Computed values

According to r²SCAN, GdCu in Pm-3m has a cell volume V (2 atoms) of 42.31 Å³.
According to Stillinger-Weber (force field), Hg2Zn3Se2STe2 in Cm has a cell volume V of 526.2 Å³ and a number of formula units Z of 2.